DFT results

compound	space group	method	volume of the unit cell [Å³]	number of formula units Z
NiZn<sub>5</sub>	Amm2, orthorhombic	hybrid DFT (HSE06)	162.9	2